formula  space group  method  result
VNi  P4/mmm  r²SCAN  unit cell volume (Z = 1) 23.22 Å³
monoclinic Sn$_2$AuYS$_4$  #10  r²SCAN  unit cell volume (Z = 1) 184.1 Å³
ZnSb2O6  P42/mnm  r²SCAN  unit cell volume (18 atoms) 203.8 Å³; volume per atom 11.32 Å³
orthorhombic AlAgCu$_3$Ti  #38  EAM (force field)  unit cell volume 179.5 Å³; number of formula units Z 2
FeRu4Al5  P4/mmm  r²SCAN  unit cell volume (Z = 1) 132.1 Å³
trigonal BiSbTe$_2$  #156  GGA-PBEsol  unit cell volume (12 atoms) 389.0 Å³
monoclinic Pd$_2$Ba$_6$O  #14  r²SCAN  unit cell volume (18 atoms) 675.7 Å³; volume per atom 37.54 Å³
SrPt2Al2  I4/mmm  r²SCAN  unit cell volume 202.7 Å³; number of formula units Z 2
hexagonal V$_2$LiB$_6$  #191  GGA-PBE  unit cell volume (Z = 1) 70.65 Å³; volume per atom 7.850 Å³
rhombohedral dicalcium nitride (Ca$_2$N)  #166  r²SCAN  unit cell volume (hexagonal axes, Z = 3) 216.8 Å³
monoclinic Ni$_2$Pd$_2$Pt$_4$Fe$_2$CoMn  #6  MACE-MPA-0 (machine-learned potential)  unit cell volume 167.3 Å³; number of formula units Z 1
monoclinic VMn$_2$S$_4$  #12  GGA-PBEsol  unit cell volume (Z = 2) 199.5 Å³
tetragonal Zn$_2$Cu$_6$N  #123  SevenNet-0 (machine-learned potential)  unit cell volume 108.5 Å³; number of atoms in the cell 9
Zn₂HfSnO₆  P2₁/c  MACE-MPA-0 (machine-learned potential)  unit cell volume 230.0 Å³; number of formula units Z 2
cubic Al$_{13}$Cr$_4$Si$_4$  #216  GGA-PBE  unit cell volume 1296 Å³; number of formula units Z 4
rhombohedral Ru$_7$Mo$_6$  #166  r²SCAN  unit cell volume (hexagonal axes) 579.5 Å³; number of formula units Z 3; volume per atom 14.86 Å³